Computed values

At the r²SCAN level, Cu3TaSe3S (R3m, no. 160) shows a mean Bader basin volume (Cu) of 14.8 Å³, a mean Bader basin volume (Ta) of 13.9 Å³, a mean Bader basin volume (Se) of 30.8 Å³ and a mean Bader basin volume (S) of 27.2 Å³.
At the r²SCAN level, Y3CBiN (P-3m1) shows a mean Bader basin volume (Y) of 15.1 Å³, a mean Bader basin volume (C) of 20.0 Å³, a mean Bader basin volume (Bi) of 37.3 Å³ and a mean Bader basin volume (N) of 17.4 Å³.
According to r²SCAN, MnPd8Cu2 (C2/m, no. 12) has a mean Bader basin volume (Mn) of 10.7 Å³, a mean Bader basin volume (Pd) of 15.6 Å³ and a mean Bader basin volume (Cu) of 11.3 Å³.
At the r²SCAN level, VCoCuGa (F-43m) shows a mean Bader basin volume (V) of 10.0 Å³, a mean Bader basin volume (Co) of 13.3 Å³, a mean Bader basin volume (Cu) of 12.1 Å³ and a mean Bader basin volume (Ga) of 12.8 Å³.
According to r²SCAN, Pd8CuSb2 (Immm, no. 71) has a mean Bader basin volume (Pd) of 16.5 Å³, a mean Bader basin volume (Cu) of 11.8 Å³ and a mean Bader basin volume (Sb) of 16.5 Å³.
At the r2SCAN+U level, V4O5F7 (P1) shows a mean Bader basin volume (V) of 6.8 Å³, a mean Bader basin volume (O) of 14.5 Å³ and a mean Bader basin volume (F) of 13.6 Å³.
At the r2SCAN+rVV10 level, As5Te7I (Cm, no. 8) shows a mean Bader basin volume (As) of 22.2 Å³, a mean Bader basin volume (Te) of 35.3 Å³ and a mean Bader basin volume (I) of 37.1 Å³.
At the r²SCAN level, Ni2Cu3Zn3 (P-62m, no. 189) shows a mean Bader basin volume (Ni) of 12.0 Å³, a mean Bader basin volume (Cu) of 12.8 Å³ and a mean Bader basin volume (Zn) of 11.5 Å³.